We ran r²SCAN+DMFT at 600 K with a fixed double counting on NiCo4Ho (P-6m2, hexagonal) (remark: 4f levels left out) and found that its daylight transmittance of a metal's 10 nm film by DMFT is 24 %, its paramagnet's gap in DMFT's optics is 0.0 eV, its weight of the conductivity under 0.5 eV by DMFT, as a share of the bands' is 85 %, its absorption coefficient at 5000 nm by DMFT is 38.6 per μm, its reflectance at 5000 nm by DMFT is 89 % and its solar absorptance of a flat surface by DMFT is 34.1 %.
When C15 Co2Zr (Fd-3m, cubic) is calculated with r²SCAN+DMFT at 600 K with a fixed double counting, the daylight transmittance of a metal's 10 nm film by DMFT is 14 %, the paramagnet's gap in DMFT's optics is 0.0 eV, the weight of the conductivity under 0.5 eV by DMFT, as a share of the bands' is 97 %, the absorption coefficient at 5000 nm by DMFT is 29.1 per μm, the reflectance at 5000 nm by DMFT is 86 % and the solar absorptance of a flat surface by DMFT is 32.1 %.